Calculated properties

formula & space group & case & functional & remark & result \\
\hline
AlGaTeSSe & Pc, no. 7 & [100]–[010] shear strain: +2.25% & GLLB-SC & - & electron effective mass m* 1.03 m_e \\
BaF$_2$ (110) [Fm-3m]/YNiSb (110) [F-43m] interface & - & - & r2SCAN+rVV10 & - & work of interfacial separation 1.06 J/m^2; closest atomic contact across the interface 2.18 Å; interface dipole -1.21 eV \\
amorphous Si$_{0.72}$Ba$_{0.28}$O$_{0.86}$N$_{0.57}$ & - & - & r2SCAN+rVV10 & a learned potential made the glass; this method failed its lab check; its conductivities tend to be low & thermal conductivity at 100 K from Allen-Feldman theory 0.334 W/m-K; thermal conductivity at 150 K from Allen-Feldman theory 0.469 W/m-K; thermal conductivity at 200 K from Allen-Feldman theory 0.566 W/m-K; thermal conductivity at 250 K from Allen-Feldman theory 0.637 W/m-K; thermal conductivity at 400 K from Allen-Feldman theory 0.761 W/m-K; thermal conductivity at 500 K from Allen-Feldman theory 0.805 W/m-K \\
Sn$_5$TeSe$_4$ & C2/m, no. 12 & - & r2SCAN+rVV10 & - & absorption cross section per unit volume of a small sphere in water from 400 to 700 nm 8.5 μm²/μm³; absorption cross section per unit volume of a small sphere in water from 700 to 1350 nm 1.9 μm²/μm³ \\